Calculated properties

Compound  Space group  Theory  Result
hexagonal Al3Hf3RuSi2  #189  r²SCAN  resistivity–mean free path product along the worst axis 24.1 ×10⁻¹⁶ Ω m²; degree of spin polarization of the current -3 %
Sr2MgCu4Zn3  P-4m2  r²SCAN  resistivity–mean free path product along the worst axis 16.6 ×10⁻¹⁶ Ω m²
monoclinic Cu2Hf4S  #12  r²SCAN  resistivity–mean free path product along the worst axis 29.0 ×10⁻¹⁶ Ω m²
rhombohedral Ba8Rh3S  #166  r²SCAN+rVV10  resistivity–mean free path product along the worst axis 59.9 ×10⁻¹⁶ Ω m²; degree of spin polarization of the current 15 %
orthorhombic Au3In5Yb2  #36  r²SCAN  resistivity–mean free path product along the worst axis 42.3 ×10⁻¹⁶ Ω m²
Ni2InSi  P63/mmc  r²SCAN  resistivity–mean free path product along the worst axis 22.8 ×10⁻¹⁶ Ω m²
Li3Pt2Si  I41/amd  r²SCAN  resistivity–mean free path product along the worst axis 24.0 ×10⁻¹⁶ Ω m²
tetragonal GaHf4Sb  #124  r²SCAN  resistivity–mean free path product along the worst axis 35.2 ×10⁻¹⁶ Ω m²
tetragonal Al4La2Pd3Rh  #115  r²SCAN  resistivity–mean free path product along the worst axis 34.0 ×10⁻¹⁶ Ω m²
monoclinic Ge3RhSc2  #8  r²SCAN  resistivity–mean free path product along the worst axis 23.5 ×10⁻¹⁶ Ω m²
orthorhombic ScZr4  #74  r²SCAN  resistivity–mean free path product along the worst axis 43.1 ×10⁻¹⁶ Ω m²
rhombohedral Fe3Mg2Sb  #166  r²SCAN  resistivity–mean free path product along the worst axis 20.6 ×10⁻¹⁶ Ω m²
tetragonal AgMgScZr  #99  r²SCAN  resistivity–mean free path product along the worst axis 24.1 ×10⁻¹⁶ Ω m²
monoclinic Pt3RhSn4  #10  r²SCAN  resistivity–mean free path product along the worst axis 16.6 ×10⁻¹⁶ Ω m²
Ca3LaIn4  R-3m  r²SCAN  resistivity–mean free path product along the worst axis 18.7 ×10⁻¹⁶ Ω m²
tetragonal Hf2MgZr  #99  r²SCAN  resistivity–mean free path product along the worst axis 19.2 ×10⁻¹⁶ Ω m²
tetragonal Ca4Pt5Y  #123  r²SCAN  resistivity–mean free path product along the worst axis 25.7 ×10⁻¹⁶ Ω m²
orthorhombic In2MgPt2  #59  r²SCAN  resistivity–mean free path product along the worst axis 15.2 ×10⁻¹⁶ Ω m²
orthorhombic AlHfTi4  #65  r²SCAN  resistivity–mean free path product along the worst axis 16.0 ×10⁻¹⁶ Ω m²
hexagonal Cu6GaMn  #187  r²SCAN  resistivity–mean free path product along the worst axis 17.7 ×10⁻¹⁶ Ω m²
orthorhombic Sc3Sn4  #63  r²SCAN  resistivity–mean free path product along the worst axis 32.7 ×10⁻¹⁶ Ω m²
tetragonal Ga2Nb2Ti  #127  r²SCAN  resistivity–mean free path product along the worst axis 19.4 ×10⁻¹⁶ Ω m²
orthorhombic AsCrNaO  #51  r²SCAN  resistivity–mean free path product along the worst axis 156 ×10⁻¹⁶ Ω m²; degree of spin polarization of the current 40 %
orthorhombic Co2TeY6  #71  r²SCAN  resistivity–mean free path product along the worst axis 66.4 ×10⁻¹⁶ Ω m²; degree of spin polarization of the current 36 %